First-principles data

- PbPtF6 in R-3m: HSE electronic part of the relative permittivity (ε_el) 3.13, index of refraction (n) 1.77, birefringence 0.108, sub-gap reflectivity R 0.077, electronic polarizability 10.8 Å³ per formula unit
- Ba3SrTa2O9 in P63/mmc: HSE electronic part of the relative permittivity (ε_el) 3.53, index of refraction (n) 1.88, birefringence 0.083, sub-gap reflectivity R 0.093, electronic polarizability 27.2 Å³ per formula unit
- Rb2ThMo3O12 in C2/c: r²SCAN electronic part of the relative permittivity (ε_el) 3.31, ionic contribution to the dielectric constant 6.12, index of refraction (n) 1.82, birefringence 0.100, sub-gap reflectivity R 0.084, electronic polarizability 30.9 Å³ per formula unit
- calcium tellurite (CaTeO3) in P21: r²SCAN electronic part of the relative permittivity (ε_el) 3.28, ionic contribution to the dielectric constant 6.09, index of refraction (n) 1.81, birefringence 0.071, sub-gap reflectivity R 0.083, electronic polarizability 8.86 Å³ per formula unit